Simulation summary

Compound, Symmetry, Functional, Result
Ba-Rh-Au compound Ba12Rh2Au5, C2/m, r²SCAN, closest Ba–Rh contact distance 2.96 Å; closest Ba–Au contact distance 3.14 Å
Sc-Fe-Pd compound Sc2FePd, P4/mmm, r²SCAN, closest Sc–Fe contact distance 2.77 Å; closest Sc–Pd contact distance 2.85 Å
NaBaTbBr6 (sodium barium terbium bromide), P-31c, r2SCAN+rVV10, closest Tb–Br contact distance 2.80 Å; closest Na–Br contact distance 2.91 Å; closest Ba–Br contact distance 3.21 Å
Mg2NiCuGe2 (magnesium nickel copper germanide), Ibam, r²SCAN, closest Ni–Ge contact distance 2.41 Å; closest Cu–Ge contact distance 2.48 Å; closest Mg–Ge contact distance 2.75 Å
C13H10ClN3OS, P-1, r2SCAN+rVV10, closest H–N contact distance 1.02 Å; closest C–H contact distance 1.08 Å; closest C–O contact distance 1.23 Å; closest C–N contact distance 1.33 Å; nearest-neighbour C–C distance 1.38 Å; closest C–S contact distance 1.67 Å
La5Zn2Ge, I4/mcm, r²SCAN, nearest-neighbour Zn–Zn distance 2.58 Å; closest La–Zn contact distance 3.15 Å; closest La–Ge contact distance 3.27 Å
C17H12N2O3, Cc, r2SCAN+rVV10, closest H–N contact distance 1.02 Å; closest H–O contact distance 1.02 Å; closest C–H contact distance 1.08 Å; closest C–O contact distance 1.22 Å; closest C–N contact distance 1.33 Å; nearest-neighbour C–C distance 1.37 Å
Fe-Pd-Au compound FePd2Au3, P-1, r²SCAN, nearest-neighbour Fe–Fe distance 2.67 Å; closest Fe–Pd contact distance 2.69 Å; closest Fe–Au contact distance 2.75 Å; closest Pd–Au contact distance 2.76 Å
K2TlAlO4, I-4, r²SCAN, closest Al–O contact distance 1.77 Å; closest Tl–O contact distance 2.14 Å; closest K–O contact distance 2.62 Å
ThHf2N4 (thorium hafnium nitride), Cmcm, r²SCAN, closest Hf–N contact distance 2.16 Å; closest Th–N contact distance 2.34 Å
BaS (barium sulfide), P63/mmc, r2SCAN+rVV10, closest Ba–S contact distance 3.18 Å
Ru5Ti2SiB2, P4/mbm, r²SCAN, closest Ru–B contact distance 2.16 Å; closest Ru–Si contact distance 2.49 Å; closest Ti–B contact distance 2.57 Å
Tl4Cu3F10 (thallium copper fluoride), I4/mmm, r²SCAN, closest Cu–F contact distance 1.90 Å; closest Tl–F contact distance 2.83 Å
C14H16B2FeO4, C2/m, r2SCAN+rVV10, closest H–C contact distance 1.08 Å; closest B–O contact distance 1.37 Å; nearest-neighbour C–C distance 1.42 Å; closest Fe–C contact distance 2.03 Å
TbCo4B (terbium cobalt boride), P6/mmm, r²SCAN, closest Co–B contact distance 2.05 Å; nearest-neighbour Co–Co distance 2.42 Å; closest Tb–Co contact distance 2.90 Å
CsHoHgTe3 (cesium holmium mercury telluride), Cmcm, r2SCAN+rVV10, closest Hg–Te contact distance 2.78 Å; closest Ho–Te contact distance 3.10 Å; closest Cs–Te contact distance 3.83 Å
SrIr2B2 (strontium iridium boride), Fddd, r²SCAN, closest Ir–B contact distance 2.11 Å; closest Sr–B contact distance 3.07 Å
Ni12CuB5, Immm, r²SCAN, nearest-neighbour B–B distance 1.78 Å; closest Ni–B contact distance 1.96 Å; closest Ni–Cu contact distance 2.38 Å
Mg-Co compound Mg13Co, C2/m, r²SCAN, closest Mg–Co contact distance 2.81 Å; nearest-neighbour Mg–Mg distance 2.92 Å
γ-Zn11Pt2, -, r²SCAN, nearest-neighbour Zn–Zn distance 2.57 Å; closest Pt–Zn contact distance 2.61 Å
Ni2Nb2GeSi, Pmc21, r²SCAN, closest Ni–Si contact distance 2.28 Å; closest Ni–Ge contact distance 2.35 Å; closest Nb–Si contact distance 2.63 Å
Sr3CuFe2O8 (strontium copper iron oxide), Pmm2, r2SCAN+U, closest Cu–O contact distance 1.85 Å; closest Fe–O contact distance 1.88 Å; closest Sr–O contact distance 2.65 Å
C10H14, P21/c, r2SCAN+rVV10, closest C–H contact distance 1.09 Å; nearest-neighbour C–C distance 1.39 Å
Ti3Ta2Nb2, C2/m, r²SCAN, nearest-neighbour Nb–Nb distance 2.74 Å; closest Ta–Nb contact distance 2.78 Å; closest Ti–Nb contact distance 2.85 Å; closest Ti–Ta contact distance 2.85 Å
Ba4AgZr3O12 (barium silver zirconium oxide), Im-3m, r²SCAN, closest Zr–O contact distance 2.08 Å; closest Ag–O contact distance 2.10 Å; closest Ba–O contact distance 2.96 Å
Ag6CrSiO8, I41/amd, r²SCAN, closest Si–O contact distance 1.64 Å; closest Cr–O contact distance 1.65 Å; closest Ag–O contact distance 2.19 Å
Ba2Mn2PuN6, R-3m, r²SCAN, closest Mn–N contact distance 1.69 Å; closest Pu–N contact distance 2.23 Å; closest Ba–N contact distance 3.02 Å
Rb2PbBr6 (rubidium lead bromide), Fm-3m, r2SCAN+rVV10, closest Pb–Br contact distance 2.70 Å; closest Rb–Br contact distance 3.78 Å
Y2PtN2, I4/mmm, r²SCAN, closest Pt–N contact distance 2.10 Å; closest Y–N contact distance 2.29 Å
NaCoTiSe3, P21/m, r²SCAN, closest Co–Se contact distance 2.36 Å; closest Ti–Se contact distance 2.53 Å; closest Na–Se contact distance 2.94 Å
Ca-Au-In compound CaAu2In, Fm-3m, r²SCAN, closest Au–In contact distance 3.02 Å; closest Ca–Au contact distance 3.02 Å
Li6Cr2O7, P-1, r2SCAN+U, closest Cr–O contact distance 1.79 Å; closest Li–O contact distance 1.93 Å